| Formula | Symmetry | Method | Remark | Total spin moment [μB/formula unit] |
|---|---|---|---|---|
| PbCl2F2 | I4/mmm, No. 139 | r2SCAN+rVV10 | - | 0.00 |
| In2GeS | I-42d, No. 122 | hybrid DFT (HSE06) | - | 0.00 |
| Y5AsSe4 | Immm, No. 71 | DFT (r2SCAN) | - | 0.00 |
| Zr6MoSb2 | P-62m | DFT (PBEsol) | - | 0.00 |
| rock salt EuO | - | PBE+U | - | 7.0 |
| L10 NiPd | - | OFR2 | - | 1.13 |
| NiCoS2 | P-4m2 | SCAN+rVV10 | - | 0.14 |
| HfVSe4 | P-3m1, No. 164 | HSE06+D3(BJ) | another spin order may be lower | 1.00 |
| LiAlS2 | R32, No. 155 | DFT (r2SCAN) | - | 0.00 |
| wolframite InTaO4 | - | hybrid DFT (HSE06) | - | 0.00 |
| Ni2Mo6N9 | P6_3/mcm, No. 193 | DFT (r2SCAN) | - | 0.00 |
| MnCo2Ga3 | P4/mmm, No. 123 | r2SCAN-L | other calculations of this phase find no net moment | 2.47 |
| Li7YbBi3 | I4mm, No. 107 | r2SCAN+rVV10 | - | 0.00 |
| BaLaPdAu | Pmmn | r2SCAN+rVV10 | - | 0.00 |
| Zn5(CN2)4(OH)F | Imm2, No. 44 | r2SCAN+rVV10 | - | 0.00 |
| WVS4 | P-6m2, No. 187 | DFT (PBE) | another spin order may be lower | 0.72 |